Computed values

Within PBEsol+DMFT, trigonal RuCo₃ (P3̄m1, No. 164) is found to have a coefficient of the T-linear term in the electronic heat capacity of 57.40 mJ/(mol K²).

Within r2SCAN+rVV10, monoclinic Ag₂PbSbCl₈ (P2/m, No. 10) is found to have a distance to the convex hull of 73 meV/atom, a cohesive energy Ec of 2.83 eV per atom, a total DOS at the Fermi energy of 0.25 per eV per atom, an unrenormalized Sommerfeld coefficient γ0 of 7.0 mJ/(mol K²), a density ρ of 4.32 g/cm3 and a spin-orbit-corrected formation energy per atom of -0.910 eV per atom.

hexagonal LaCo₂ (P6/mmm, No. 191) was studied in PBEsol+DMFT, where its coefficient of the T-linear term in the electronic heat capacity equals 35.31 mJ/(mol K²).

tetragonal VRh₄Pt₄ (I4/mmm, No. 139) was studied in r2SCAN, where its distance to the convex hull equals 0.0 meV/atom, its cohesive energy Ec equals 5.77 eV per atom, its total DOS at the Fermi energy equals 0.76 per eV per atom, its unrenormalized Sommerfeld coefficient γ0 equals 16.11 mJ/(mol K²), its density ρ equals 16.08 g/cm3 and its spin-orbit-corrected formation energy per atom equals -0.303 eV per atom.

Within r2SCAN, La3Ni2Zn4 (C2/m) is found to have a distance to the convex hull of 36 meV/atom, a cohesive energy Ec of 3.34 eV per atom, a total DOS at the Fermi energy of 0.70 per eV per atom, an unrenormalized Sommerfeld coefficient γ0 of 14.76 mJ/(mol K²) and a density ρ of 6.85 g/cm3.

orthorhombic Y₂RhAgGa₄ (Amm2, No. 38) was studied in r2SCAN, where its distance to the convex hull equals 45 meV/atom, its cohesive energy Ec equals 4.17 eV per atom, its total DOS at the Fermi energy equals 0.40 per eV per atom, its unrenormalized Sommerfeld coefficient γ0 equals 7.52 mJ/(mol K²) and its density ρ equals 7.46 g/cm3.

Within PBEsol+DMFT, tetragonal CoNiIn₁₂ (I4/mmm, No. 139) is found to have a coefficient of the T-linear term in the electronic heat capacity of 20.17 mJ/(mol K²).

Within r2SCAN, Sr2HfSnO6 (P21/c) is found to have an isochoric heat capacity CV at T = 50 K of 39 J/(mol K), an isochoric heat capacity CV at T = 100 K of 99 J/(mol K), an isochoric heat capacity CV at T = 200 K of 169 J/(mol K), an isochoric heat capacity CV at T = 298 K of 202 J/(mol K), an isochoric heat capacity CV at T = 600 K of 235 J/(mol K) and an isochoric heat capacity CV at T = 1000 K of 244 J/(mol K).

monoclinic ZrSnF₆ (P2/c, No. 13) (element: Sn) was studied in r2SCAN+rVV10, harmonic, where its edge wavenumber ratio ν_high/ν_low for the first gap in the r2SCAN lattice vibration spectrum (1 in the absence of a gap) equals 1, its zero-point energy (ZPE) calculated with r2SCAN equals 48.2 meV/atom, its vibrational contribution to the entropy at 298 K using the r²SCAN functional equals 204.8 J/(mol K), its mean vibration frequency of tin atoms with the r²SCAN meta-GGA equals 113 cm⁻¹, its mean force constant of Sn (r2SCAN) equals 124 N/m and its square root of the one-axis MSD of tin atoms at 0 K calculated with the r²SCAN functional equals 0.0405 Å.

Within r2SCAN+rVV10, orthorhombic ordered Hg₀.₅Zn₀.₅Te (Pmn2₁, No. 31) is found to have a S_vib(50 K) of 22.8 J/(mol K), a S_vib(100 K) of 46.0 J/(mol K), a S_vib(200 K) of 76.6 J/(mol K), a S_vib(298 K) of 95.6 J/(mol K), a S_vib(600 K) of 130.0 J/(mol K) and a S_vib(1000 K) of 155.4 J/(mol K).

Within r2SCAN, Ti5In2 (C2/m) is found to have a distance to the convex hull of 15 meV/atom, a cohesive energy Ec of 4.23 eV per atom, a total DOS at the Fermi energy of 0.62 per eV per atom, an unrenormalized Sommerfeld coefficient γ0 of 10.15 mJ/(mol K²) and a density ρ of 6.03 g/cm3.

amorphous hafnium titanium aluminum silicon oxide (Hf₀.₅₇Ti₀.₂₄Al₀.₁₁Si₀.₀₈O₁.₉₄₅) was studied in r2SCAN+rVV10 (remark: a learned potential made the glass), where its vibrational contribution to the entropy at room temperature equals 2.19 k_B per atom and its ZPVE equals 75.0 meV/atom.

Within r2SCAN with the coupling to phonons, AlB2-type ScB2 (P6/mmm) is found to have an electronic specific heat coefficient γ calculated with r2SCAN of 2.62 mJ/(mol K²). In experiments on it, the Sommerfeld coefficient is 2.199 mJ/(mol K²).

Within PBEsol+DMFT, cubic PbNbO₃ (Pm3̄m, No. 221) is found to have a coefficient of the T-linear term in the electronic heat capacity of 5.730 mJ/(mol K²).

monoclinic ZnSn₂SiO₅ (P2₁, No. 4) was studied in PET-MAD, harmonic, at constant volume, on a structure that the potential relaxed and DFT didn't, where its harmonic heat capacity at 298 K by a learned potential equals 171.0 J/(mol K).

TaNi2B2 (I4/mmm) was studied in r2SCAN, where its distance to the convex hull equals 20 meV/atom, its cohesive energy Ec equals 6.48 eV per atom, its total DOS at the Fermi energy equals 0.41 per eV per atom, its unrenormalized Sommerfeld coefficient γ0 equals 4.85 mJ/(mol K²), its density ρ equals 11.09 g/cm3 and its spin-orbit-corrected formation energy per atom equals -0.551 eV per atom.